Computed values

Compound; Symmetry; System; Theory; Remark; Result
parakeldyshite (Na2ZrSi2O7); P-1; holes; HSE06+SOC; -; "highest power factor over relaxation time (300 K) 8.7 ×10¹⁰ W/(m K² s); highest power factor over relaxation time (600 K) 14 ×10¹⁰ W/(m K² s)"
diopside (CaMgSi2O6); C2/c, no. 15; holes in the valence band; HSE06+SOC; -; "highest power factor over relaxation time (300 K) 12 ×10¹⁰ W/(m K² s); highest power factor over relaxation time (600 K) 19 ×10¹⁰ W/(m K² s); highest power factor over relaxation time (900 K) 21 ×10¹⁰ W/(m K² s)"
HfCuGe; I4/mmm, no. 139; conduction-band electrons; r²SCAN+SOC; The undoped crystal's own electrons and holes change the coefficient by 10 μV/K or more up to 10²¹ per cm³ at 300 K, up to 10²¹ at 600 K and up to 10²¹ at 900 K, and the second set's often at heavier doping and lower temperature too. Those values, of which some even have their sign reversed, hang on the overlap, and on giving electrons and holes the same relaxation time. HSE06 gives these bands no gap; highest power factor over relaxation time (300 K) 0.0019 ×10¹⁰ W/(m K² s)
Bi2Te2Se; P2_1/m, no. 11; conduction-band electrons; HSE06+SOC; -; "highest power factor over relaxation time (300 K) 22 ×10¹⁰ W/(m K² s); highest power factor over relaxation time (600 K) 44 ×10¹⁰ W/(m K² s); highest power factor over relaxation time (900 K) 59 ×10¹⁰ W/(m K² s)"
Pb3SnTe4; Pm-3m; electrons; r²SCAN+SOC; The undoped crystal's own electrons and holes change the coefficient by 10 μV/K or more up to 10¹⁹ per cm³ at 300 K, up to 10¹⁹ at 600 K and up to 10²⁰ at 900 K, and the second set's often at heavier doping and lower temperature too. Those values hang on the overlap, and on giving electrons and holes the same relaxation time. r2SCAN can close a real gap. HSE06 gives these bands no gap; "highest power factor over relaxation time (300 K) 6.6 ×10¹⁰ W/(m K² s); highest power factor over relaxation time (600 K) 27 ×10¹⁰ W/(m K² s); highest power factor over relaxation time (900 K) 60 ×10¹⁰ W/(m K² s)"
half-Heusler NbIrSn; -; conduction-band electrons; r²SCAN+SOC; The undoped crystal's own electrons and holes change the coefficient by 10 μV/K or more up to 10¹⁸ per cm³ at 900 K, and the second set's often at heavier doping and lower temperature too. Those values hang on the gap, and on giving electrons and holes the same relaxation time. HSE06 gives these bands a gap of 1.24 eV; highest power factor over relaxation time (with a coefficient of at least 100 microvolt per K, 900 K) 41 ×10¹⁰ W/(m K² s)
Ag2GaAlO4; I-4; electrons; r²SCAN+SOC; The undoped crystal's own electrons and holes change the coefficient by 10 μV/K or more up to 10¹⁸ per cm³ at 900 K, and the second set's often at heavier doping and lower temperature too. Those values hang on the gap, and on giving electrons and holes the same relaxation time. r2SCAN usually makes a gap too narrow. HSE06 gives these bands a gap of 1.95 eV; "highest power factor over relaxation time (300 K) 2.2 ×10¹⁰ W/(m K² s); highest power factor over relaxation time (600 K) 6.2 ×10¹⁰ W/(m K² s); highest power factor over relaxation time (900 K) 11 ×10¹⁰ W/(m K² s)"
Ba2SrSnO; Imma, no. 74; holes in the valence band; HSE06+SOC; -; "highest power factor over relaxation time (300 K) 5.3 ×10¹⁰ W/(m K² s); highest power factor over relaxation time (600 K) 8.7 ×10¹⁰ W/(m K² s); highest power factor over relaxation time (900 K) 21 ×10¹⁰ W/(m K² s)"
NaInCr2O8·2H2O; C2/m; holes; r²SCAN+SOC; -; "highest power factor over relaxation time (300 K) 13 ×10¹⁰ W/(m K² s); highest power factor over relaxation time (600 K) 25 ×10¹⁰ W/(m K² s); highest power factor over relaxation time (900 K) 29 ×10¹⁰ W/(m K² s)"
SrGaGeH; P3m1, no. 156; holes in the valence band; HSE06+SOC; -; "highest power factor over relaxation time (300 K) 6.0 ×10¹⁰ W/(m K² s); highest power factor over relaxation time (600 K) 21 ×10¹⁰ W/(m K² s); highest power factor over relaxation time (900 K) 44 ×10¹⁰ W/(m K² s)"
Mg2ZnTe3; Cc; electrons; r²SCAN+SOC; -; "highest power factor over relaxation time (with a coefficient of at least 100 microvolt per K, 300 K) 1.7 ×10¹⁰ W/(m K² s); highest power factor over relaxation time (with a coefficient of at least 100 microvolt per K, 600 K) 40 ×10¹⁰ W/(m K² s)"
SrGa2(P2O7)2; P-1, no. 2; holes in the valence band; r²SCAN+SOC; -; "highest power factor over relaxation time (300 K) 8.2 ×10¹⁰ W/(m K² s); highest power factor over relaxation time (600 K) 12 ×10¹⁰ W/(m K² s); highest power factor over relaxation time (900 K) 12 ×10¹⁰ W/(m K² s)"
Y2Si(PO4)2(P2O7); P2_12_12, no. 18; holes in the valence band; HSE06+SOC; -; "highest power factor over relaxation time (300 K) 6.8 ×10¹⁰ W/(m K² s); highest power factor over relaxation time (600 K) 11 ×10¹⁰ W/(m K² s); highest power factor over relaxation time (900 K) 12 ×10¹⁰ W/(m K² s)"
Ti(IO3)4; P-1, no. 2; conduction-band electrons; HSE06+SOC; -; highest power factor over relaxation time (with a coefficient of at least 100 microvolt per K, 300 K) 4.2 ×10¹⁰ W/(m K² s)
RbInTe2; I4/mcm; holes; r²SCAN+SOC; -; "highest power factor over relaxation time (300 K) 7.5 ×10¹⁰ W/(m K² s); highest power factor over relaxation time (600 K) 21 ×10¹⁰ W/(m K² s); highest power factor over relaxation time (900 K) 31 ×10¹⁰ W/(m K² s)"
Ge2OF4; Cc, no. 9; conduction-band electrons; r²SCAN+SOC; -; "highest power factor over relaxation time (300 K) 6.5 ×10¹⁰ W/(m K² s); highest power factor over relaxation time (600 K) 14 ×10¹⁰ W/(m K² s); highest power factor over relaxation time (900 K) 20 ×10¹⁰ W/(m K² s)"
BaCu2P2S6; P-1, no. 2; holes in the valence band; r²SCAN+SOC; -; "highest power factor over relaxation time (300 K) 13 ×10¹⁰ W/(m K² s); highest power factor over relaxation time (600 K) 17 ×10¹⁰ W/(m K² s); highest power factor over relaxation time (900 K) 18 ×10¹⁰ W/(m K² s)"
Ag2CuAsSe4; I-4, no. 82; conduction-band electrons; HSE06+SOC; -; "highest power factor over relaxation time (300 K) 4.2 ×10¹⁰ W/(m K² s); highest power factor over relaxation time (600 K) 13 ×10¹⁰ W/(m K² s); highest power factor over relaxation time (900 K) 23 ×10¹⁰ W/(m K² s)"
CsAs4F13; I-4, no. 82; holes in the valence band; HSE06+SOC; The holes are so heavy that they may hop rather than move in bands, which the calculation assumes; "highest power factor over relaxation time (300 K) 6.7 ×10¹⁰ W/(m K² s); highest power factor over relaxation time (600 K) 8.7 ×10¹⁰ W/(m K² s); highest power factor over relaxation time (900 K) 10 ×10¹⁰ W/(m K² s)"
X2 phase Y2SiO5; -; holes in the valence band; HSE06+SOC; -; "highest power factor over relaxation time (300 K) 12 ×10¹⁰ W/(m K² s); highest power factor over relaxation time (600 K) 13 ×10¹⁰ W/(m K² s)"
SrGa2S4; Cccm, no. 66; conduction-band electrons; HSE06+SOC; -; "highest power factor over relaxation time (300 K) 6.9 ×10¹⁰ W/(m K² s); highest power factor over relaxation time (600 K) 19 ×10¹⁰ W/(m K² s); highest power factor over relaxation time (900 K) 29 ×10¹⁰ W/(m K² s)"
Ba5SrO6; C2/m; electrons; r²SCAN+SOC; -; "highest power factor over relaxation time (300 K) 11 ×10¹⁰ W/(m K² s); highest power factor over relaxation time (600 K) 29 ×10¹⁰ W/(m K² s); highest power factor over relaxation time (900 K) 49 ×10¹⁰ W/(m K² s)"
Sr2CaAsN; Imma, no. 74; conduction-band electrons; HSE06+SOC; -; "highest power factor over relaxation time (with a coefficient of at least 100 microvolt per K, 600 K) 5.4 ×10¹⁰ W/(m K² s); highest power factor over relaxation time (with a coefficient of at least 100 microvolt per K, 900 K) 12 ×10¹⁰ W/(m K² s)"
GaGeO3; P-31m; holes; HSE06+SOC; -; "highest power factor over relaxation time (300 K) 19 ×10¹⁰ W/(m K² s); highest power factor over relaxation time (600 K) 50 ×10¹⁰ W/(m K² s); highest power factor over relaxation time (900 K) 72 ×10¹⁰ W/(m K² s)"
wurtzite MgTe; P63mc; holes; r²SCAN+SOC; -; "highest power factor over relaxation time (300 K) 7.5 ×10¹⁰ W/(m K² s); highest power factor over relaxation time (600 K) 20 ×10¹⁰ W/(m K² s); highest power factor over relaxation time (900 K) 35 ×10¹⁰ W/(m K² s)"
hexagonal perovskite RbMgH3; P6_3/mmc, no. 194; conduction-band electrons; r²SCAN+SOC; -; "highest power factor over relaxation time (300 K) 2.7 ×10¹⁰ W/(m K² s); highest power factor over relaxation time (600 K) 7.4 ×10¹⁰ W/(m K² s); highest power factor over relaxation time (900 K) 13 ×10¹⁰ W/(m K² s)"
pseudowollastonite-type BaGeO3; -; conduction-band electrons; r²SCAN+SOC; -; "highest power factor over relaxation time (300 K) 2.8 ×10¹⁰ W/(m K² s); highest power factor over relaxation time (600 K) 7.8 ×10¹⁰ W/(m K² s); highest power factor over relaxation time (900 K) 14 ×10¹⁰ W/(m K² s)"
Sr2In2O5; C2/m, no. 12; holes in the valence band; HSE06+SOC; -; "highest power factor over relaxation time (300 K) 14 ×10¹⁰ W/(m K² s); highest power factor over relaxation time (600 K) 33 ×10¹⁰ W/(m K² s); highest power factor over relaxation time (900 K) 42 ×10¹⁰ W/(m K² s)"
NaLi2AsO4; Pmn2_1, no. 31; conduction-band electrons; r²SCAN+SOC; -; "highest power factor over relaxation time (300 K) 3.0 ×10¹⁰ W/(m K² s); highest power factor over relaxation time (600 K) 8.3 ×10¹⁰ W/(m K² s); highest power factor over relaxation time (900 K) 15 ×10¹⁰ W/(m K² s)"
tetragonal CsAuBr3 perovskite; I4/mmm; electrons; r²SCAN+SOC; The undoped crystal's own electrons and holes change the coefficient by 10 μV/K or more up to 10¹⁹ per cm³ at 600 K and up to 10¹⁹ at 900 K, and the second set's often at heavier doping and lower temperature too. Those values hang on the gap, and on giving electrons and holes the same relaxation time. r2SCAN usually makes a gap too narrow. HSE06 gives these bands a gap of 0.72 eV; "highest power factor over relaxation time (300 K) 20 ×10¹⁰ W/(m K² s); highest power factor over relaxation time (600 K) 34 ×10¹⁰ W/(m K² s); highest power factor over relaxation time (900 K) 45 ×10¹⁰ W/(m K² s)"
RbSrPO4; Pnma, no. 62; holes in the valence band; HSE06+SOC; -; "highest power factor over relaxation time (300 K) 7.7 ×10¹⁰ W/(m K² s); highest power factor over relaxation time (600 K) 15 ×10¹⁰ W/(m K² s)"
Cu2CdSnSeS3; Cm, no. 8; conduction-band electrons; r²SCAN+SOC; The undoped crystal's own electrons and holes change the coefficient by 10 μV/K or more up to 10¹⁸ per cm³ at 600 K and up to 10¹⁹ at 900 K, and the second set's often at heavier doping and lower temperature too. Those values hang on the gap, and on giving electrons and holes the same relaxation time. r2SCAN usually makes a gap too narrow. HSE06 gives these bands a gap of 0.97 eV; "highest power factor over relaxation time (300 K) 0.95 ×10¹⁰ W/(m K² s); highest power factor over relaxation time (600 K) 3.6 ×10¹⁰ W/(m K² s); highest power factor over relaxation time (900 K) 9.6 ×10¹⁰ W/(m K² s)"